Compound & Symmetry & Case & Theory & Remark & Magnetic moment per atom [μB per atom] & observed \\
\hline
Pu$_2$O$_3$ & P$\bar{3}$m1 & - & r2SCAN+SOC & - & 1.94 & - \\
WO$_3$ & Aea2 & - & HSE06 & - & 0.00 & - \\
LaGeO2(PO4) & P-42_1m, #113 & - & r2SCAN+rVV10 & - & 0.00 & - \\
CrMnAs2 & P-3m1 & - & r²SCAN & - & 1.73 & - \\
Ti$_2$V$_4$C$_3$S$_3$ & C2/c & - & r²SCAN & - & 0.00 & - \\
SrAgAl & Imm2 & - & r²SCAN & - & 0.00 & - \\
Tl$_3$Ni$_2$PaO$_6$ & C2/m & - & r2SCAN+U & - & 0.00 & - \\
Ti3Co5 & Cmmm & - & r²SCAN & - & 0.24 & - \\
Pd$_{14}$CuGa & Amm2 & - & r²SCAN & - & 0.21 & - \\
spinel Co$_3$Se$_4$ & Fd$\bar{3}$m & - & r²SCAN & - & 0.00 & - \\
NiPS$_3$ & C2/m & - & MS2 & in its own antiferromagnetic order & 0.00 & - \\
ZnMoF$_6$ & R$\bar{3}$ & - & HSE06 & - & 0.25 & - \\
NpO & Fm$\bar{3}$m & - & GGA-PBEsol & - & 1.68 & - \\
Fe$_2$CoGa & F$\bar{4}$3m & - & AM05 & - & 1.25 & Fe2CoGa (L2_1, Fm-3m): saturation moment per atom 1.27 μB \\
Sc$_6$Ni$_2$Ge & Immm & - & r²SCAN & - & 0.00 & - \\
Ir$_2$CrAl & P4/mmm & - & r²SCAN & - & 0.00 & - \\
Pt$_5$Al$_2$O$_4$ & R3m & - & r²SCAN & - & 0.00 & - \\
CoPt & Pnma & - & r2SCAN+rVV10 & - & 1.22 & CoPt (CuAu type, P4/mmm): saturation moment per atom 1 μB (0 K, ordered state) \\
Zr$_2$GeTe & R3m & - & r²SCAN & - & 0.00 & - \\
Na2Ce2USe6 & C2/m, #12 & - & r2SCAN+rVV10 & - & 0.18 & - \\
CaBi & P6$_3$/mmc & - & r²SCAN & - & 0.00 & - \\
FePdNi & I4mm & - & AM05 & - & 1.26 & - \\
CsNiBr$_3$ & P6$_3$/mmc & - & WC & - & 0.40 & - \\
BaCoAuP & P4/nmm & (100) surface, 5.7 Å film & LDA & - & 0.00 & - \\